Simulation summary

DFT-PBEsol predicts that orthorhombic TiHfSi$_{2}$ (Pmn2$_{1}$, orthorhombic) has a formation energy from the elements of -0.9 eV atom⁻¹. SCAN predicts that tetragonal AlInCu$_{2}$Se$_{4}$ (I$\bar{4}$2m, tetragonal) has a formation energy from the elements of -0.6 eV atom⁻¹.